Computed values

crystal & symmetry & theory & remark & result \\
\hline
brushite (CaHPO4·2H2O) & - & r2SCAN and r2SCAN+rVV10 & signs depend on the cell's orientation & electronic EO coefficient r33^el -0.43 pm/V; electronic EO coefficient r51^el 0.28 pm/V; electronic EO coefficient r42^el -0.18 pm/V; electronic EO coefficient r31^el 0.04 pm/V; electronic EO coefficient r13^el 0.28 pm/V; electronic EO coefficient r11^el -0.01 pm/V \\
KLaSi(CN2)4 & P21212, no. 18 & r2SCAN & signs depend on the cell's orientation & electronic EO coefficient r41^el 0.46 pm/V; electronic EO coefficient r52^el 0.62 pm/V; electronic EO coefficient r63^el 0.42 pm/V \\
SrZnOS & Cmc21, no. 36 & r2SCAN & signs depend on the cell's orientation & electronic EO coefficient r33^el -0.56 pm/V; electronic EO coefficient r23^el 0.07 pm/V; electronic EO coefficient r51^el 0.20 pm/V; electronic EO coefficient r13^el 0.17 pm/V; electronic EO coefficient r42^el 0.07 pm/V \\
Mg2Zn3SeS4 & I-4m2, no. 119 & r2SCAN & signs depend on the cell's orientation & electronic EO coefficient r13^el 0.99 pm/V; electronic EO coefficient r51^el 1.01 pm/V \\
SrCaTi2N4 & P4mm & r2SCAN & signs depend on the cell's orientation & electronic EO coefficient r51^el -0.31 pm/V; electronic EO coefficient r13^el -0.28 pm/V; electronic EO coefficient r33^el -0.07 pm/V \\
Ca4AsPO & I4mm & r2SCAN & signs depend on the cell's orientation & electronic EO coefficient r13^el 0.08 pm/V; electronic EO coefficient r51^el 0.08 pm/V; electronic EO coefficient r33^el -0.19 pm/V \\
KZn(CO3)F & P-6c2, no. 188 & r2SCAN & signs depend on the cell's orientation & electronic EO coefficient r22^el -0.59 pm/V \\